We ran PET-OMAD-S (machine-learned potential) on TaTiGe4 [F222] and found that its volume of the unit cell is 375.5 Å³, its number of formula units Z is 4 and its volume per atom is 15.65 Å³.

We ran vdW-DF2 on La2CaBa3N4 [Pm] and found that its conventional cell volume (10 atoms) is 276.6 Å³.

When Ga2Sr3O6 [R-3m] is calculated with r2SCAN, the cell volume (hexagonal axes, 99 atoms) is 1605 Å³.

We ran r2SCAN on BeNaN [P4/nmm] and found that its cell volume (Z = 2) is 56.82 Å³.

We ran PBE on SnTiCuS4 [Imma] and found that its unit cell volume is 558.9 Å³, its number of atoms in the cell is 28 and its volume per atom is 19.96 Å³.

We ran HSE06 on KH2N [Cm] and found that its unit cell volume is 113.6 Å³, its number of atoms in the cell is 8 and its volume per atom is 14.20 Å³.

We ran MACE-MPA-0 (machine-learned potential) on AlLuO3 [P3m1] and found that its cell volume is 61.83 Å³ and its number of formula units Z is 1.

We ran SevenNet-0 (machine-learned potential) on ordered Zr0.25Ti0.75O2 [C222] and found that its unit cell volume is 301.1 Å³ and its number of atoms in the cell is 24.